Computed values

According to r²SCAN+rVV10 with HSE06 band edges, Pnma PtSi(100) on P4mm BaTiO3(100) (remark: this method failed a lab check: a barrier's change between two metals on one substrate) has a Schottky barrier Φ_n of 0.13 eV and a Schottky barrier Φ_p of 3.15 eV.
At the r²SCAN with HSE06 band edges level, the Hf5Sn3/Ga2AsP(110) metal-semiconductor junction (remark: this method failed its lab check) shows a Schottky barrier Φ_n of 0.99 eV and a Schottky barrier Φ_p of 0.82 eV.